DFT results

[PET-OMAD-S (machine-learned potential)] AlNbPd2 [No. 123]: volume of the conventional unit cell (4 atoms) = 59.41 Å³
[PET-OMat-S (machine-learned potential)] Ba2O6PbW [No. 87]: volume of the conventional unit cell = 335.9 Å³, number of atoms in the cell = 20, volume per atom = 16.79 Å³
[PET-OMat-S (machine-learned potential)] HgMgPb2Se4 [No. 121]: volume of the conventional unit cell = 552.4 Å³, number of formula units Z = 2
[MACE-MPA-0 (machine-learned potential)] AgAuIn4 [No. 40]: volume of the conventional unit cell = 1158 Å³, number of atoms in the cell = 48, volume per atom = 24.14 Å³